Computed values

Sn-Bi compound Sn₂Bi (Fmmm, no. 69) by r2SCAN+rVV10 -> states at the Fermi level 0.48 per eV per atom
ytterbium manganese phosphide (Yb₂Mn₁₂P₇) (P6̄, no. 174) by DFT (r2SCAN) (remark: metallic, and in good metals electrons carry most of the heat) -> bulk over shear modulus 1.10, longitudinal sound speed 5.11 km/s, transverse sound speed 3.28 km/s, mean sound speed 3.60 km/s, Debye temperature 443 K, minimum lattice thermal conductivity 1.1 W/(m K)
Li₂BaAsP (I4mm, no. 107) by r2SCAN shifted to the HSE06 gap -> theoretical onset above band gap 0.61 eV, efficiency of an ideal solar cell 0.5 μm thick by direct absorption 16.8 %
V-Ru compound VRu₃ (Pm3̄m, no. 221) by DFT-PBEsol -> formation energy -0.07 eV/atom